HSE06+D3 run on Mg5SeS4 (R-3m) finished: unit cell volume (hexagonal axes) = 517.5 Å³, number of formula units Z = 3
Tersoff (force field) run on wurtzite Si₀.₅Ge₀.₅ (P6₃mc) finished: unit cell volume (4 atoms) = 85.09 Å³, volume per atom = 21.27 Å³
GGA-PBEsol run on PtNiRuSi₆ (Imm2) finished: unit cell volume = 261.3 Å³, number of formula units Z = 2
vdW-DF-C09 run on MgCdS₂ (P3m1) finished: volume of the conventional unit cell = 96.24 Å³, number of formula units Z = 1, volume per atom = 24.06 Å³
r2SCAN+rVV10 run on HfNiGe (F4̄3m) finished: unit cell volume (12 atoms) = 195.2 Å³
r²SCAN run on AlB2-type LuB₂ finished: volume of the conventional unit cell = 33.33 Å³, number of atoms in the cell = 3, volume per atom = 11.11 Å³
r²SCAN run on BaAl₂Se₂Te₂ (Cccm) finished: cell volume = 924.8 Å³, number of formula units Z = 4, volume per atom = 33.03 Å³
rigid-ion Morse (force field) run on Sc2Sn2O7 (Fd-3m) finished: cell volume (Z = 8) = 1071 Å³
MACE-MPA-0 (machine-learned potential) run on AuNi₄ (Immm) finished: unit cell volume (Z = 2) = 123.9 Å³
r²SCAN run on CaMgHf₂O₆ (Pmc2₁) finished: unit cell volume (20 atoms) = 239.6 Å³, volume per atom = 11.98 Å³
HSE run on B₂SeS (P1̄) finished: unit cell volume = 427.0 Å³, number of formula units Z = 6
PBEsol+D3(BJ) run on CuTlS₂ (P4̄m2) finished: unit cell volume (Z = 1) = 84.55 Å³
r2SCAN+D3(BJ) run on Zn₂PCl (P3m1) finished: unit cell volume = 87.70 Å³, number of atoms in the cell = 4
r²SCAN run on CuSi₂ (Fm3̄m) finished: unit cell volume = 176.6 Å³, number of atoms in the cell = 12
rev-vdW-DF2 run on HfPtTe₄ (P2/m) finished: unit cell volume = 170.0 Å³, number of atoms in the cell = 6, volume per atom = 28.33 Å³
LDA run on Ti3Ru (Fm-3m) (remark: doubtful) finished: volume of the unit cell = 232.2 Å³, number of atoms in the cell = 16
r²SCAN run on Sr2MnCrO6 (P-1) finished: volume of the unit cell (20 atoms) = 232.2 Å³
r²SCAN run on SnGe₃O₈ (Immm) finished: cell volume V = 240.2 Å³, number of formula units Z = 2, volume per atom = 10.01 Å³
LDA run on Ta₃SnS₈ (Imm2) finished: unit-cell volume (24 atoms) = 445.5 Å³
PET-OMat-S (machine-learned potential) run on ScAuGe (F4̄3m) finished: volume of the conventional unit cell = 248.9 Å³, number of atoms in the cell = 12
GGA-PBEsol run on Ni2Ti3Cu3Al2 (Pm) (remark: doubtful: it relaxed to a cell whose proportions differ from the given one's by over 8%) finished: volume of the conventional unit cell = 132.2 Å³, number of atoms in the cell = 10
GGA-PBEsol run on InAlSb₂ (P3m1) finished: unit-cell volume = 378.9 Å³, number of formula units Z = 3, volume per atom = 31.58 Å³
r2SCAN+rVV10 run on Pd₂O(SO₄) (I4₁/a) finished: conventional cell volume (Z = 12) = 1144 Å³
r²SCAN run on HfS2 (Fm-3m) finished: unit-cell volume (12 atoms) = 238.4 Å³
MACE-MPA-0 (machine-learned potential) run on ordered BaMgSi₀.₅Ge₀.₅ (Pmc2₁) finished: unit cell volume = 343.2 Å³, number of atoms in the cell = 12
r²SCAN run on La₂Rh₃ (Cmce) finished: conventional cell volume = 425.4 Å³, number of atoms in the cell = 20
GGA-PBEsol run on BaAl₂ZrO₆ (P4/mmm) finished: cell volume V = 104.5 Å³, number of formula units Z = 1, volume per atom = 10.45 Å³
r²SCAN run on SrYNi₄ (F4̄3m) finished: volume of the unit cell = 377.8 Å³, number of atoms in the cell = 24
r²SCAN run on MnCuAl (Imma) finished: conventional cell volume (12 atoms) = 166.2 Å³
r2SCAN+U run on MgCoF4 (I-42m) finished: volume of the conventional unit cell (Z = 4) = 256.6 Å³, volume per atom = 10.69 Å³
SevenNet-0 (machine-learned potential) run on Ga₂AlP₂As (Cm) finished: unit cell volume (12 atoms) = 260.5 Å³
r²SCAN run on LaAuCd (P6̄2m) finished: unit cell volume = 227.0 Å³, number of formula units Z = 3, volume per atom = 25.22 Å³